crystal	space group	functional	result
Ru₅TaHf₂Si₂	No. 127	DFT-r2SCAN	unit cell volume 305.4 Å³; number of atoms in the cell 20; volume per atom 15.27 Å³
SnInNi	No. 216	DFT-PBEsol	unit cell volume (12 atoms) 231.4 Å³
GaZnHfMg	No. 47	MACE-MPA-0 (machine-learned potential)	unit cell volume 70.96 Å³; number of formula units Z 1; volume per atom 17.74 Å³
InCsS₂	No. 166	DFT-PBEsol	unit cell volume (hexagonal axes) 315.5 Å³; number of formula units Z 3; volume per atom 26.29 Å³